When rhombohedral CuPd in R-3m is calculated with AM05 (remark: doubtful: it includes the strain energy of another functional's geometry), the energy relative to the CsCl-type phase is 25.57 meV atom⁻¹.